Calculations on Cu4MoNbTi6 (Pmmm) (2/2 superlattice) with PET-OMat-S (machine-learned potential) yield a formation enthalpy of -0.1 eV atom⁻¹. Calculations on Hf2Cs2O5 (C2/m) with r²SCAN yield a formation enthalpy of -3.0 eV atom⁻¹. With r²SCAN, we obtain for Ca2(SO3)2·H2O (Pbcn) a formation enthalpy of -2.0 eV atom⁻¹. Calculations on MgCd4Sr (P4/mmm) with MACE-MPA-0 (machine-learned potential) yield a formation enthalpy of -0.2 eV atom⁻¹. Calculations on Cu3Ni4Si (I4/mmm) with r²SCAN yield a formation enthalpy of -0.2 eV atom⁻¹. With r²SCAN, we obtain for Au4Ag4Mg (I4/mmm) a formation enthalpy of -0.2 eV atom⁻¹. With r²SCAN, we obtain for ordered Ta0.5Nb0.5Cr2 (F-43m) a formation enthalpy of 0.1 eV atom⁻¹. Calculations on AlMg2Sc3 (P-3m1) with r²SCAN yield a formation enthalpy of -0.2 eV atom⁻¹. With r²SCAN, we obtain for GaNaSbH (P3m1) a formation enthalpy of -0.3 eV atom⁻¹. With TM, we obtain for Ni4PtFe3 (C2/m) (remark: doubtful: it includes the strain energy of another functional's geometry) a formation enthalpy of -0.1 eV atom⁻¹. With HSE, we obtain for Zn2SrTeO6 (R-3) a formation enthalpy of -1.7 eV atom⁻¹. Calculations on Ni4B3 (Pnma) with optB86b-vdW yield a formation enthalpy of -0.3 eV atom⁻¹. In experiments on it, the formation enthalpy is -179.1 kJ/mol (orthorhombic, 298 K).